Calculated properties

According to r2SCAN+U, MgCrV(PO4)2(OH)2 in P-1, triclinic has an electron density-of-states effective mass of 8.7 m₀, an effective density of states for electrons at T = 300 K of 6.5e+20 cm⁻³, a gap to the next-higher conduction band in the same spin channel of 1.01 eV, a hole effective mass of 8.8 m₀, an effective hole mass for density of states calculations of 7.1 m₀ and an effective DOS N_v (T = 300 K) of 4.8e+20 cm⁻³. At the DFT-r2SCAN level, ScHfIr6 in P4/mmm shows a real part of the relative permittivity at 633 nm of -3.0 and an optical dielectric constant (imaginary part, 633 nm) of 27. At the r2SCAN+rVV10 level, LaSn2Te4 in Cmcm, orthorhombic shows a V_zz(La) of 10.5 ×10²¹ V/m², an EFG asymmetry (La) of 0.51, a La NQCC (absolute value) of 52.2 MHz, a La NQR frequency ν_NQR (highest line) of 10.9 MHz, a V_zz(Sn) of -8.25 ×10²¹ V/m² and an EFG asymmetry (Sn) of 0.20. At the DFT-r2SCAN level, Rb2AsF5 in Cmcm, orthorhombic shows an E_above_hull of 0.0 meV/atom, an E_coh of 3.78 eV/atom and a ρ_calc of 4.03 g/cc. At the r2SCAN with HSE06 band edges level, V_Ta in ordered Cu3Ta0.5Nb0.5Se4 in F-43m, cubic shows an unpaired electron number in the q = +1 state of 0.00, an unpaired electron number in the q = 0 state of 1, an unpaired electron number in the q = -1 state of 2 and an unpaired electron number in the q = -2 state of 3. According to r2SCAN, of the electrons alone, at long wavelengths, Na2CdSiO4 in I-42m has a birefringence Δn of 0.142 and a refractive index n of 1.687. At the DFT-HSE06 level, KPdCl3 in C2/m, monoclinic shows a calculated E_g of 3.1 eV. According to HSE12s, a (001)-oriented film of Ta2W3 (about 8 Å thick ({100} on the underlying cubic axes), with Mo for the outermost W) has a calculated E_g of 0.0 eV.